First-principles data

formula  space group  method  result
La2RuGe  P21/m  r2SCAN  L* value 77; redness (a*) 1; b* (CIELAB color) 0.00; CIE 1976 a,b chroma 1
Sn₅Co₂  C2/c  r2SCAN  L* value 81; redness (a*) 0.00; b* (CIELAB color) -1; CIE 1976 a,b chroma 2
L21 Zn₂AuCu  -  r2SCAN  L* value 85; redness (a*) 23; b* (CIELAB color) 17; CIE 1976 a,b chroma 29
AuK₂  I4/mcm  r2SCAN  L* value 59; redness (a*) 11; b* (CIELAB color) 19; CIE 1976 a,b chroma 22
Pd₂BiTe₂  P6₃/mmc  r2SCAN+rVV10  L* value 83; redness (a*) 1; b* (CIELAB color) -1; CIE 1976 a,b chroma 2
IrNiFe₂  Pmmm  r2SCAN  L* value 85; redness (a*) -1; b* (CIELAB color) 1; CIE 1976 a,b chroma 1
HfTiIn2  P4/mmm  r2SCAN  L* value 75; redness (a*) 2; b* (CIELAB color) 3; CIE 1976 a,b chroma 4
MoTiB₂  Amm2  r2SCAN  L* value 77; redness (a*) 2; b* (CIELAB color) 8; CIE 1976 a,b chroma 9
PdRhZr₄  Cmmm  r2SCAN  L* value 82; redness (a*) 0.00; b* (CIELAB color) 4; CIE 1976 a,b chroma 4
Al₅AuSc₆  Cmmm  r2SCAN  L* value 79; redness (a*) 1; b* (CIELAB color) 5; CIE 1976 a,b chroma 5
Ir₃DyB₂  P6/mmm  r2SCAN  L* value 80; redness (a*) -3; b* (CIELAB color) 9; CIE 1976 a,b chroma 10
Sc₄AsS₃  Cmmm  r2SCAN  L* value 49; redness (a*) 16; b* (CIELAB color) -4; CIE 1976 a,b chroma 17
La₈As₃SeS₄  R3̄m  r2SCAN+rVV10  L* value 50; redness (a*) -11; b* (CIELAB color) -12; CIE 1976 a,b chroma 16
Ti3Fe2Rh  P4/mmm  r2SCAN  L* value 77; redness (a*) 3; b* (CIELAB color) 2; CIE 1976 a,b chroma 4
Rh₂LaSi₂  P4/nmm  r2SCAN  L* value 73; redness (a*) 6; b* (CIELAB color) 3; CIE 1976 a,b chroma 6
ScY₂LaTe₄  P2/m  r2SCAN+rVV10  L* value 52; redness (a*) 20; b* (CIELAB color) 15; CIE 1976 a,b chroma 25
Ni₇Cr  P4/mmm  r2SCAN  L* value 87; b* (CIELAB color) 0.00
LaSc  P4/mmm  r2SCAN  L* value 81; redness (a*) 3; b* (CIELAB color) 3; CIE 1976 a,b chroma 4
FeNbTi₂  P4/mmm  r2SCAN  L* value 80; redness (a*) 1; b* (CIELAB color) 3; CIE 1976 a,b chroma 3
Mg₆CaBa₅  Immm  r2SCAN  L* value 79; redness (a*) -2; b* (CIELAB color) 1; CIE 1976 a,b chroma 2
AuAg₃Sr₄  Pmm2  r2SCAN  L* value 80; redness (a*) 2; b* (CIELAB color) 1; CIE 1976 a,b chroma 2
Ag₅Pt₃  C2/m  r2SCAN  L* value 85; redness (a*) -1; b* (CIELAB color) 4; CIE 1976 a,b chroma 4
Bi₂Y₆SbSe₃  C2/m  r2SCAN+rVV10  L* value 61; redness (a*) 3; b* (CIELAB color) -8; CIE 1976 a,b chroma 9
AuSb  Fm3̄m  r2SCAN  L* value 90; redness (a*) 4; b* (CIELAB color) -5; CIE 1976 a,b chroma 7
Ba3Pd2Au3  Cmcm  r2SCAN  L* value 68; redness (a*) 2; b* (CIELAB color) 0.00; CIE 1976 a,b chroma 2
Al₄Pt₃RuLa₂  P4̄m2  r2SCAN  L* value 79; redness (a*) -2; b* (CIELAB color) 3; CIE 1976 a,b chroma 3
Ta₆CaC₃S₆  C2/m  r2SCAN  L* value 61; redness (a*) -2; b* (CIELAB color) -9; CIE 1976 a,b chroma 9
PdCo₇  Fm3̄m  r2SCAN  L* value 82; redness (a*) 2; b* (CIELAB color) -2; CIE 1976 a,b chroma 3
Cu₄MgSi₂  R3̄m  r2SCAN  L* value 77; redness (a*) -4; b* (CIELAB color) -2; CIE 1976 a,b chroma 4
Ga₃PdMg₄  P4/mmm  r2SCAN  L* value 91; redness (a*) 0.00; b* (CIELAB color) 10; CIE 1976 a,b chroma 10
PtPd₂Mo  I4/mmm  r2SCAN  L* value 85; redness (a*) 2; b* (CIELAB color) -3; CIE 1976 a,b chroma 3
ReLuBa₂O₆  Fm3̄m  r2SCAN  L* value 39; redness (a*) -4; b* (CIELAB color) -11; CIE 1976 a,b chroma 12